r2SCAN with HSE06 band edges gives a N dopant on an O site in brannerite-type O6V2Zn (atomic position 4i: 0.35, 0, 0.89) an emission linewidth at 300 K for electron capture by the 0 charge state of 0.65 eV.